DFT results

| Formula | Space group | Theory | Result |
|---|---|---|---|
| Sn₂SiGe₂ | R3m | PBEsol | cell volume V (hexagonal axes, 30 atoms) 802.1 Å³ |
| Zr2PdN | R-3m | TM | cell volume V (hexagonal axes) 187.4 Å³; number of formula units Z 3 |
| palladium silver phosphide (Pd₅AgP) | P4/mmm | r²SCAN | cell volume V 106.9 Å³; number of atoms in the cell 7; volume per atom 15.27 Å³ |
| MgSnSeO₆ | P312 | r²SCAN | cell volume V (Z = 1) 99.27 Å³; volume per atom 11.03 Å³ |
| barium lanthanum scandium oxide (Ba₂LaScO₅) | Ima2 | r²SCAN | cell volume V (36 atoms) 625.7 Å³ |
| Pt8Ga | I4/mmm | PET-OMat-S (machine-learned potential) | cell volume V (Z = 2) 278.3 Å³ |
| calcium lead gold oxide (CaPb₂AuO₆) | Cmmm | PBEsol | cell volume V 293.0 Å³; number of formula units Z 2 |
| In3GaTe4 | Cmcm | PET-MAD-S 1.6 (machine-learned potential) | cell volume V (32 atoms) 1040 Å³ |
| scandium zinc germanide (Sc₂Zn₃Ge) | R3̄m | LDA | cell volume V (hexagonal axes, Z = 3) 283.5 Å³ |
| AuPH₂ | P3₁21 | r²SCAN+rVV10 | cell volume V (24 atoms) 361.9 Å³ |
| LaI₂Cl | P2₁/m | r²SCAN+rVV10 | cell volume V (8 atoms) 273.0 Å³ |
| Sr₄Te₃S | Pm3̄m | MACE-MPA-0 (machine-learned potential) | cell volume V 284.9 Å³; number of atoms in the cell 8; volume per atom 35.62 Å³ |
| Mn5As2Se2 | Cccm | r²SCAN | cell volume V 801.0 Å³; number of atoms in the cell 36 |
| SrMg11Au | C2/m | r²SCAN | cell volume V 612.3 Å³; number of formula units Z 2; volume per atom 23.55 Å³ |
| Sc₄C₂PH | Cmcm | r²SCAN | cell volume V (32 atoms) 444.5 Å³; volume per atom 13.89 Å³ |
| L12 FeNi3 | Pm-3m | PBE | cell volume V 44.52 Å³; number of atoms in the cell 4 |
| Sn₂Ge₄Si₃C₃ | Cm | optPBE-vdW | cell volume V (24 atoms) 449.0 Å³; volume per atom 18.71 Å³ |
| Ga₈Se₅S₃ | Pm | PET-OMat-S+D3(BJ) (machine-learned potential) | cell volume V (16 atoms) 375.8 Å³ |
| GeSi5C2 | Amm2 | TPSS | cell volume V 243.8 Å³; number of formula units Z 2 |
| C4H14I2CoN2O6 | P21/c | HSE06 | cell volume V 783.2 Å³; number of atoms in the cell 58 |
| Cd₃HgSSe₃ | Pm | PBEsol | cell volume V 219.3 Å³; number of atoms in the cell 8; volume per atom 27.41 Å³ |
| Sb₄S₂SeTe₃ | Cm | r²SCAN+D3(BJ) | cell volume V 580.4 Å³; number of formula units Z 2 |
| intermetallic ZnPd₂Al₄ | Cmmm | r²SCAN+SOC | cell volume V 217.3 Å³; number of atoms in the cell 14; volume per atom 15.52 Å³ |
| holmium ruthenium germanide (Ho₂Ru₃Ge₅) | Ibam | r²SCAN | cell volume V 694.4 Å³; number of atoms in the cell 40 |